formula	symmetry	method	calculated excess of the least direct gap over the band gap by G0W0 with spin-orbit coupling [eV]
MgCd2Te3	Cc	G0W0@r2SCAN (with r2SCAN's spin-orbit coupling added)	0.00
BeGeAs2	I-42d	G0W0@r2SCAN (with r2SCAN's spin-orbit coupling added)	0.37